{"compound": "Pb2ReF8", "space_group": "P-1, triclinic", "method": "r²SCAN+rVV10", "number of 6s electrons per lead atom in filled states": 1.9, "centroid of the occupied Pb 6s PDOS (E_VBM = 0) [eV]": -6.17, "number of 6p electrons per lead atom in filled states": 0.7, "centroid of the occupied Pb 6p PDOS (E_VBM = 0) [eV]": -5.10, "number of 5d electrons per rhenium atom in filled states": 4.3, "centroid of the occupied Re 5d PDOS (E_VBM = 0) [eV]": -3.42}
{"compound": "Ba2Pd6InSn", "space_group": "C2/m, monoclinic", "method": "DFT-r2SCAN", "number of 5p electrons per barium atom in filled states": 6.0, "occupied Ba 5p band center relative to the Fermi level [eV]": -13.69, "number of 4d electrons per palladium atom in filled states": 9.5, "occupied Pd 4d band center relative to the Fermi level [eV]": -2.74, "number of 5s electrons per indium atom in filled states": 1.3, "occupied In 5s band center relative to the Fermi level [eV]": -6.00}
{"compound": "C2H2BrN3", "space_group": "Pbca, orthorhombic", "method": "r²SCAN+rVV10", "number of 4p electrons per bromine atom in filled states": 5.0, "centroid of the occupied Br 4p PDOS (E_VBM = 0) [eV]": -2.08}
{"compound": "SrZnIn4", "space_group": "Cmcm, orthorhombic", "method": "DFT-r2SCAN", "number of 3d electrons per zinc atom in filled states": 10, "occupied Zn 3d band center relative to the Fermi level [eV]": -7.92, "number of 5s electrons per indium atom in filled states": 1.3, "occupied In 5s band center relative to the Fermi level [eV]": -5.23, "number of 5p electrons per indium atom in filled states": 2.2, "occupied In 5p band center relative to the Fermi level [eV]": -3.06}
{"compound": "Zn12Sn", "space_group": "I4/mmm, tetragonal", "method": "DFT-r2SCAN", "number of 3d electrons per zinc atom in filled states": 10, "occupied Zn 3d band center relative to the Fermi level [eV]": -7.92, "number of 5s electrons per tin atom in filled states": 2.0, "occupied Sn 5s band center relative to the Fermi level [eV]": -7.00, "number of 5p electrons per tin atom in filled states": 3.3, "occupied Sn 5p band center relative to the Fermi level [eV]": -3.74}
{"compound": "Cs2Sr3Cl8", "space_group": "C2/m", "method": "r²SCAN+rVV10", "number of 5p electrons per cesium atom in filled states": 6.0, "centroid of the occupied Cs 5p PDOS (E_VBM = 0) [eV]": -5.55, "number of 3p electrons per chlorine atom in filled states": 5.8, "centroid of the occupied Cl 3p PDOS (E_VBM = 0) [eV]": -0.69}
{"compound": "Bi2FeAlO6", "space_group": "R3, rhombohedral", "method": "r²SCAN+U", "number of 3p electrons per aluminum atom in filled states": 0.6, "centroid of the occupied Al 3p PDOS (E_VBM = 0) [eV]": -4.37, "number of 2p electrons per oxygen atom in filled states": 5.1, "centroid of the occupied O 2p PDOS (E_VBM = 0) [eV]": -2.65}
{"compound": "Rb3LaV2O8", "space_group": "P2_1/m, monoclinic", "method": "DFT-r2SCAN", "number of 4p electrons per rubidium atom in filled states": 6.0, "centroid of the occupied Rb 4p PDOS (E_VBM = 0) [eV]": -8.72, "number of 5d electrons per lanthanum atom in filled states": 1.1, "centroid of the occupied La 5d PDOS (E_VBM = 0) [eV]": -2.31, "number of 4f electrons per lanthanum atom in filled states": 0.2, "centroid of the occupied La 4f PDOS (E_VBM = 0) [eV]": -1.37}
{"compound": "CsKGeSe2S", "space_group": "C2/m", "method": "r²SCAN+rVV10", "number of 4p electrons per germanium atom in filled states": 2.2, "number of 4p electrons per selenium atom in filled states": 4.9, "centroid of the occupied Se 4p PDOS (E_VBM = 0) [eV]": -1.02, "number of 3p electrons per sulfur atom in filled states": 4.7, "centroid of the occupied S 3p PDOS (E_VBM = 0) [eV]": -2.43}
{"compound": "cubic Cs2AgBiBr6", "method": "r²SCAN+rVV10", "number of 5p electrons per cesium atom in filled states": 6.0, "centroid of the occupied Cs 5p PDOS (E_VBM = 0) [eV]": -7.85, "number of 4d electrons per silver atom in filled states": 9.9, "centroid of the occupied Ag 4d PDOS (E_VBM = 0) [eV]": -2.87, "number of 6s electrons per bismuth atom in filled states": 2.0, "centroid of the occupied Bi 6s PDOS (E_VBM = 0) [eV]": -10.22}
{"compound": "Ba3Zn4Si4", "space_group": "Immm, orthorhombic", "method": "DFT-r2SCAN", "number of 5p electrons per barium atom in filled states": 6.0, "occupied Ba 5p band center relative to the Fermi level [eV]": -13.53, "number of 3d electrons per zinc atom in filled states": 10, "occupied Zn 3d band center relative to the Fermi level [eV]": -7.53, "number of 3p electrons per silicon atom in filled states": 4.0, "occupied Si 3p band center relative to the Fermi level [eV]": -2.29}
{"compound": "C8H11N5O4", "space_group": "P-1", "method": "r²SCAN+rVV10", "number of 2p electrons per carbon atom in filled states": 2.3, "centroid of the occupied C 2p PDOS (E_VBM = 0) [eV]": -4.97, "number of 1s electrons per hydrogen atom in filled states": 0.6, "centroid of the occupied H 1s PDOS (E_VBM = 0) [eV]": -5.92, "number of 2p electrons per oxygen atom in filled states": 4.7, "centroid of the occupied O 2p PDOS (E_VBM = 0) [eV]": -2.74}